crystal; space group; theory; volume of the conventional unit cell (4 atoms) [Å³]
InGaN2; P4/mmm; DFT (PBE); 46.15